Computed values

When diffusion of interstitial nickel in orthorhombic disilicon dinitride oxide (neutral charge state) is calculated with CCSD(T) embedded in RPA+ (remark: this method missed its lab check), the migration barrier (along [0 0 1]) is 0.61 eV. When AgCu<sub>2</sub>F<sub>4</sub> [C2/c, No. 15] is calculated with r2SCAN+U, the energy of formation is -1.5 eV per atom. We ran r2SCAN+rVV10 on Ca<sub>2</sub>InAlSe<sub>5</sub> [Cmc2<sub>1</sub>, No. 36] and found that its field gradient Vzz (In) is 2.60 ×10²¹ V/m², its field gradient's asymmetry (In) is 0.02, its quadrupole coupling size (In) is 48.6 MHz, its highest NQR line (In) is 8.10 MHz, its field gradient Vzz (Al) is -1.25 ×10²¹ V/m² and its field gradient's asymmetry (Al) is 0.63. We ran r2SCAN+rVV10 with HSE06 band edges on Al(111) on Mg-ended KMgF3(001) (cubic perovskite structure) and found that its electron barrier is 3.64 eV.